Calculations on TlCuPSe3 (P21/c) with r²SCAN yield an electron effective mass of 0.58 m_e.